DFT-PBEsol gives Ga3Al3P2Sb4 [P3m1] a bulk modulus B of 58 GPa. r2SCAN+rVV10 gives Ba4Te3F2 [C2/m] a bulk modulus B of 36 GPa. DFT-r2SCAN predicts that ScTiFe₄ [F4̄3m, No. 216] has a bulk modulus B of 133 GPa. DFT-PBEsol gives Y₃AsSb₂ [Fmmm, No. 69] a bulk modulus B of 70 GPa. r2SCAN+rVV10 gives Ba₈Pt₃Au [R3̄m, No. 166] a bulk modulus B of 15 GPa. MACE-MPA-0 (machine-learned potential) predicts that Pd₁₂CoSn₃ [P4/mmm, No. 123] has a bulk modulus B of 148 GPa. DFT-r2SCAN gives Ba₂Sr₂Au₃ [I2₁3, No. 199] a bulk modulus B of 28 GPa. r2SCAN+U predicts that KMo₅O₁₃ [P2₁, No. 4] has a bulk modulus B of 118 GPa. DFT-r2SCAN gives VCrMn₄Co₆B₆ [Pmm2, No. 25] a bulk modulus B of 241 GPa. DFT-r2SCAN gives BaNb7O9 [P4/mmm] a bulk modulus B of 216 GPa. PET-MAD-S 1.6 (machine-learned potential) predicts that In6P3BiSb2 [P3m1] has a bulk modulus B of 49 GPa. r2SCAN+rVV10 gives C₆H₈Cl₂N₄S₂ [P2₁/c, No. 14] a bulk modulus B of 18 GPa. MACE-MPA-0 (machine-learned potential) gives K₅PtAuO₂ [P4/mmm, No. 123] a bulk modulus B of 20 GPa. DFT (LDA) predicts that LaPdIn₂ [Fm3̄m, No. 225] has a bulk modulus B of 88 GPa. DFT-r2SCAN gives Y₂ScCuAl₃Ge₂ [Amm2, No. 38] a bulk modulus B of 92 GPa. r2SCAN+rVV10 gives C22H16CoN14S2 [P-1] a bulk modulus B of 19 GPa. DFT-PBEsol predicts that MgTi₄N₄ [I4/mmm, No. 139] has a bulk modulus B of 207 GPa. DFT-r2SCAN gives Er2MnAl3 [R-3m] a bulk modulus B of 83 GPa. DFT-r2SCAN gives Ti₄SiN₃ [P6₃/mmc, No. 194] a bulk modulus B of 232 GPa. r2SCAN+rVV10 gives Zn₂SnSe₄ [I4̄2m, No. 121] a bulk modulus B of 40 GPa. DFT-r2SCAN predicts that Sr₂PdPt₃Al₄ [P4̄m2, No. 115] has a bulk modulus B of 102 GPa. DFT-r2SCAN gives Zr2Pt9Al [P4/mmm] a bulk modulus B of 242 GPa. DFT-r2SCAN gives AgMnTaS4 [Imma] a bulk modulus B of 69 GPa. DFT-r2SCAN gives FeRuTe₄ [P2/m, No. 10] a bulk modulus B of 105 GPa.